DFT results

Within r²SCAN, monoclinic BiLaCaSrO6 [Pc, monoclinic] is found to have a mean on-site interatomic force constant (IFC) for Sr of 108 N/m, a mean on-site interatomic force constant (IFC) for Ca of 162 N/m, a mean on-site interatomic force constant (IFC) for La of 172 N/m, a mean on-site interatomic force constant (IFC) for Bi of 486 N/m and a mean on-site interatomic force constant (IFC) for O of 146 N/m.

orthorhombic ZnGdCsSe3 [Cmcm, orthorhombic] was studied in r2SCAN+rVV10, where its mean on-site interatomic force constant (IFC) for Cs equals 28 N/m, its mean on-site interatomic force constant (IFC) for Gd equals 122 N/m, its mean on-site interatomic force constant (IFC) for Zn equals 92 N/m and its mean on-site interatomic force constant (IFC) for Se equals 98 N/m.

Within r²SCAN, monoclinic Ga2Cu2TeS3 [C2, monoclinic] is found to have a mean on-site interatomic force constant (IFC) for Cu of 62 N/m, a mean on-site interatomic force constant (IFC) for Ga of 156 N/m, a mean on-site interatomic force constant (IFC) for Te of 160 N/m and a mean on-site interatomic force constant (IFC) for S of 149 N/m.

Cs3Mg2Cl7 [I4/mmm] was studied in r2SCAN+rVV10, where its mean on-site interatomic force constant (IFC) for Cs equals 35 N/m, its mean on-site interatomic force constant (IFC) for Mg equals 78 N/m and its mean on-site interatomic force constant (IFC) for Cl equals 53 N/m.

Within r²SCAN, rhombohedral RbBe2BO3F2 [R32, rhombohedral] is found to have a mean on-site interatomic force constant (IFC) for Rb of 39 N/m, a mean on-site interatomic force constant (IFC) for Be of 289 N/m, a mean on-site interatomic force constant (IFC) for B of 685 N/m, a mean on-site interatomic force constant (IFC) for O of 420 N/m and a mean on-site interatomic force constant (IFC) for F of 127 N/m.

Within r²SCAN, tetragonal AlBeNa4Si4O12Cl [I-4, tetragonal] is found to have a mean on-site interatomic force constant (IFC) for Na of 52 N/m, a mean on-site interatomic force constant (IFC) for Be of 259 N/m, a mean on-site interatomic force constant (IFC) for Al of 472 N/m, a mean on-site interatomic force constant (IFC) for Si of 782 N/m, a mean on-site interatomic force constant (IFC) for O of 360 N/m and a mean on-site interatomic force constant (IFC) for Cl of 39 N/m.

orthorhombic ZrGeSe3S [Cmc21, orthorhombic] was studied in r2SCAN+rVV10, where its mean on-site interatomic force constant (IFC) for Zr equals 223 N/m, its mean on-site interatomic force constant (IFC) for Ge equals 158 N/m, its mean on-site interatomic force constant (IFC) for Se equals 129 N/m and its mean on-site interatomic force constant (IFC) for S equals 137 N/m.

tetragonal Sc4Cu3Ba3O12 [I4/mcm, tetragonal] was studied in r²SCAN, where its mean on-site interatomic force constant (IFC) for Ba equals 90 N/m, its mean on-site interatomic force constant (IFC) for Cu equals 220 N/m, its mean on-site interatomic force constant (IFC) for Sc equals 257 N/m and its mean on-site interatomic force constant (IFC) for O equals 162 N/m.